With r²SCAN, we obtain for TiAl3C3 (P63/mmc) (remark: metallic, and in good metals electrons carry most of the heat) a bulk modulus divided by modulus of rigidity of 1.32, a longitudinal wave velocity of 10.4 km/s, a transverse sound velocity of 6.39 km/s, a mean sound velocity v_m of 7.05 km/s, a Debye temperature of 946 K and a κ_ph,min of 2.6 W/m-K.
With r²SCAN, we obtain for ScTaCoRu (P4mm) (remark: metallic, and in good metals electrons carry most of the heat) a bulk modulus divided by modulus of rigidity of 1.87, a longitudinal wave velocity of 5.27 km/s, a transverse sound velocity of 2.94 km/s, a mean sound velocity v_m of 3.28 km/s, a Debye temperature of 390 K and a κ_ph,min of 0.99 W/m-K.
With r²SCAN, we obtain for CoRh5Ga4 (P4/mmm) (remark: metallic, and in good metals electrons carry most of the heat) a bulk modulus divided by modulus of rigidity of 2.39, a longitudinal wave velocity of 5.58 km/s, a transverse sound velocity of 2.89 km/s, a mean sound velocity v_m of 3.23 km/s, a Debye temperature of 405 K and a κ_ph,min of 1.1 W/m-K.
Calculations on C26H30Co2N16O6 (P-1) with r²SCAN+rVV10 yield a bulk modulus divided by modulus of rigidity of 2.62, a longitudinal wave velocity of 4.03 km/s, a transverse sound velocity of 2.03 km/s, a mean sound velocity v_m of 2.27 km/s, a Debye temperature of 319 K and a κ_ph,min of 1.0 W/m-K.
With r²SCAN, we obtain for LaCuTa2O7Cl (P4/mmm) a bulk modulus divided by modulus of rigidity of 2.79, a longitudinal wave velocity of 6.01 km/s, a transverse sound velocity of 2.96 km/s, a mean sound velocity v_m of 3.33 km/s, a Debye temperature of 405 K and a κ_ph,min of 1.1 W/m-K.
Calculations on ZrIr5Al4 (P4/mmm) with r²SCAN (remark: metallic, and in good metals electrons carry most of the heat) yield a bulk modulus divided by modulus of rigidity of 1.93, a longitudinal wave velocity of 5.50 km/s, a transverse sound velocity of 3.04 km/s, a mean sound velocity v_m of 3.39 km/s, a Debye temperature of 417 K and a κ_ph,min of 1.1 W/m-K.
Calculations on C12H11NO3S2 (P21) with r²SCAN+rVV10 yield a bulk modulus divided by modulus of rigidity of 2.35, a longitudinal wave velocity of 3.30 km/s, a transverse sound velocity of 1.72 km/s, a mean sound velocity v_m of 1.92 km/s, a Debye temperature of 258 K and a κ_ph,min of 0.76 W/m-K.
With r²SCAN+rVV10, we obtain for Y8InS4 (I4/m) (remark: metallic, and in good metals electrons carry most of the heat) a bulk modulus divided by modulus of rigidity of 1.77, a longitudinal wave velocity of 5.08 km/s, a transverse sound velocity of 2.88 km/s, a mean sound velocity v_m of 3.21 km/s, a Debye temperature of 326 K and a κ_ph,min of 0.70 W/m-K.
With r²SCAN, we obtain for SrAlB3O7 (Cmme) a bulk modulus divided by modulus of rigidity of 1.46, a longitudinal wave velocity of 9.65 km/s, a transverse sound velocity of 5.78 km/s, a mean sound velocity v_m of 6.39 km/s, a Debye temperature of 921 K and a κ_ph,min of 2.8 W/m-K.
With r²SCAN, we obtain for Co3CuAl4 (P4/mmm) (remark: metallic, and in good metals electrons carry most of the heat) a bulk modulus divided by modulus of rigidity of 1.51, a longitudinal wave velocity of 7.12 km/s, a transverse sound velocity of 4.22 km/s, a mean sound velocity v_m of 4.68 km/s, a Debye temperature of 612 K and a κ_ph,min of 1.7 W/m-K.
Calculations on Ti2Si2AsSe (P4mm) with r²SCAN (remark: metallic, and in good metals electrons carry most of the heat) yield a bulk modulus divided by modulus of rigidity of 1.47, a longitudinal wave velocity of 6.71 km/s, a transverse sound velocity of 4.00 km/s, a mean sound velocity v_m of 4.43 km/s, a Debye temperature of 524 K and a κ_ph,min of 1.3 W/m-K.
Calculations on SrSn(PO4)2 (C2/m) with r²SCAN yield a bulk modulus divided by modulus of rigidity of 1.56, a longitudinal wave velocity of 5.75 km/s, a transverse sound velocity of 3.38 km/s, a mean sound velocity v_m of 3.74 km/s, a Debye temperature of 470 K and a κ_ph,min of 1.2 W/m-K.